Within r2SCAN meta-GGA, the Zr-Ir-Ga compound Zr2Ir5Ga in Pbam is found to have a CIELAB lightness L* of 78, a CIELAB a* of -1, a CIELAB yellow-blue coordinate b* of -2 and a CIE 1976 a,b chroma of 2.